DFT (r2SCAN) gives tarapacaite (K2CrO4) a cohesive energy per atom of 4.51 eV per atom.
RPA gives B2 ScAg (Pm-3m) (on the r2SCAN structure) a cohesive energy per atom of 3.58 eV per atom.
DFT (r2SCAN) predicts that hcp Mg has a cohesive energy per atom of 1.71 eV per atom. When it is measured, the cohesive energy is 35 kcal/mol (298 K).